Calculated properties

When tetragonal Ca$_{2}$S$_{3}$SeSn$_{2}$ [I4/mmm, No. 139] is calculated with hybrid DFT (HSE06), the energy of mixing from CaSnS2 and CaSnSe2 in the P4/mmm structure is 4.031 meV/atom.